Simulation summary

## Ag2PbCdS4 in Pc
r2SCAN+rVV10 results
unit cell volume: 399.5 Å³
number of formula units Z: 2

## Y2Bi4O8Te in P4/mmm
r2SCAN+rVV10 results
cell volume: 285.8 Å³
number of atoms in the cell: 15

## Na3Ba2Cu2 in R-3m
rev-vdW-DF2 results
cell volume V (hexagonal axes, 21 atoms): 799.7 Å³

## Al4NSb3 in Amm2
PET-OMat-S (machine-learned potential) results
unit cell volume (Z = 2): 384.2 Å³

## Fe5Sn in C2/m
r2SCAN results
conventional cell volume (Z = 2): 157.3 Å³

## VPd in P2/m
HSE06 results
unit cell volume: 27.46 Å³
number of formula units Z: 1

## MnBiS2Br in C2/m
PBEsol results
remark: not the ground state
unit cell volume: 449.4 Å³
number of atoms in the cell: 20

## BaFCl in P4/nmm
r2SCAN results
unit cell volume: 140.0 Å³
number of atoms in the cell: 6

## SnZn5Se5Te in P3m1
PET-MAD-S 1.6 (machine-learned potential) results
unit cell volume (Z = 1): 311.2 Å³

## Mn2AlSi in I4/mmm
r2SCAN results
cell volume: 103.0 Å³
number of formula units Z: 2
volume per atom: 12.87 Å³

## Nb2Zr2CN3 in R-3m
rev-vdW-DF2 results
unit cell volume (hexagonal axes): 277.5 Å³
number of formula units Z: 3
volume per atom: 11.56 Å³

## 3R-copper(I) aluminate
PET-OMAD-S (machine-learned potential) results
unit-cell volume (hexagonal axes): 119.0 Å³
number of formula units Z: 3
volume per atom: 9.920 Å³